HSE06 hybrid DFT gives BaMn₂V₂O₈ (barium manganese vanadium oxide) (I4₁/acd) a max. abs. magnetic moment per Mn atom (within atomic spheres) of 4.17 μB.
HSE06 hybrid DFT predicts that Cs6Ni5F16 (Cmce) has a max. abs. magnetic moment per Ni atom (within atomic spheres) of 1.75 μB.